Calculated properties

| Crystal | Symmetry | Theory | Result |
|---|---|---|---|
| Pb4SnS4Se | I4mm | PET-MAD-S 1.6 (machine-learned potential) | unit cell volume 541.5 Å³; number of formula units Z 2; volume per atom 27.07 Å³ |
| SrNb2O5 | Cmmm | r2SCAN meta-GGA | unit cell volume 198.4 Å³; number of formula units Z 2 |
| Sc4GaC2Sb | P-6m2 | MACE-MPA-0 (machine-learned potential) | unit cell volume (Z = 1) 141.8 Å³ |
| Pb3SnS2Se2 | Pmmm | revPBE | unit cell volume 231.0 Å³; number of atoms in the cell 8 |
| SbGa2NAs2 | Imm2 | r2SCAN meta-GGA | unit cell volume (Z = 2) 249.8 Å³ |
| CaIrSn2 | Cmcm | GGA-PBEsol | unit cell volume 348.8 Å³; number of formula units Z 4 |
| HfZrTi6N8 | Fmmm | GGA-PBEsol | unit cell volume 636.6 Å³; number of formula units Z 4; volume per atom 9.947 Å³ |
| CaLaAgTe3 | Cmcm | r2SCAN meta-GGA | unit cell volume (Z = 4) 769.6 Å³ |